With r²SCAN, we obtain for Be₂Ag₂F₇ (C2/m) an energy offset ΔE to the next same-spin valence band of 0.28 eV.